r²SCAN+U predicts that RbVF4·2H2O(11-1) (C2/c, #15) (outermost layer Rb, subsurface H) has a moment within spheres of topmost atoms (V) of 1.50 μB.
r²SCAN+U predicts that manganese(II) diarsenate(001) (C2/m, #12) (outermost layer a half-occupied layer of Mn, subsurface 2 O) has a moment within spheres of topmost atoms (Mn) of 3.99 μB.
r2SCAN gives NpPt(001) (Cmcm, #63) (outermost layer NpPt, subsurface NpPt) a moment within spheres of topmost atoms (Np) of 3.76 μB.
r2SCAN predicts that diiron carbide(010) (Pnnm, #58) (outermost layer Fe, subsurface C) has a moment within spheres of topmost atoms (Fe) of 2.30 μB.
r2SCAN gives the (102) surface of Ag4Cu3F10 (I4/mmm) (ending in CuF2 over AgF, AgF, CuF2 and AgF) a moment within spheres of topmost atoms (Cu) of 0.59 μB.
r2SCAN predicts that the (010) surface of CaBi2RhO6 (P21/c) (ending in half a plane of O over O, BiO, CaRh, BiO, O and 2 O) has a moment within spheres of topmost atoms (Rh) of 0.53 μB.
r²SCAN+U predicts that Mg2NiO3(111) (C2/m, #12) (outermost layer MgNiO2, subsurface Mg2O2) has a moment within spheres of topmost atoms (Ni) of 1.61 μB.
r2SCAN gives the (111) surface of L12 MnPt3 (Pm-3m) (ending in MnPt3 over MnPt3) a moment within spheres of topmost atoms (Mn) of 4.25 μB.
r²SCAN+U gives the (100) surface of MnSb2O4 (P42/mbc) (ending in SbO2 over Sb) a moment within spheres of topmost atoms (Mn) of 4.08 μB.
r²SCAN+U gives the (010) surface of CaMn2O4 (Pbcm) (ending in half a plane of O over O) a moment within spheres of topmost atoms (Mn) of 3.06 μB.
r2SCAN gives a (001) slab of Co2O(PO4) (I4_1/amd, #141) (outermost layer a half-occupied layer of Co, subsurface 2 O) a moment within spheres of topmost atoms (Co) of 2.58 μB.
r²SCAN+U gives nickel tantalate(001) (P4_2/mnm, #136) (outermost layer a half-occupied layer of NiO2, subsurface TaO2) a moment within spheres of topmost atoms (Ni) of 1.64 μB.
r2SCAN predicts that NiPt3(101) (I4/mmm, #139) (outermost layer a half-occupied layer of Ni, subsurface Pt) has a moment within spheres of topmost atoms (Ni) of 1.13 μB and a moment within spheres of topmost atoms (Pt) of 0.23 μB.
r2SCAN predicts that the (0001) surface of ScFe6Ge4 (R-3m) (ending in Ge over 3 Fe) has a moment within spheres of topmost atoms (Fe) of 2.89 μB.
r2SCAN predicts that Ruddlesden-Popper distrontium iridium tetroxide(103) (outermost layer SrO (out of Sr2IrO2), subsurface O, SrIrO (out of Sr2IrO2), O, O, Sr2IrO2, O, O, Sr2IrO2 and O) has a moment within spheres of topmost atoms (Ir) of 0.50 μB.
r2SCAN gives SrRu2O6(10-11) (P-31m, #162) (outermost layer 2 O, subsurface Ru) a moment within spheres of topmost atoms (Ru) of 0.34 μB.